Crystal	Symmetry	Case	Method	Orientationally averaged lattice thermal conductivity κ$_{lat}$ with boundary scattering in 20 nm grains and the mass of one element changed (r²SCAN-BTE, T = 300 K) [W/m·K]
ZnGa4Sb4Te	R3m	temperature: 300, grain: 20, mass of: Zn, mass: 200.6	Boltzmann equation in r2SCAN+rVV10, with Zn's mass set to 200.6	2.43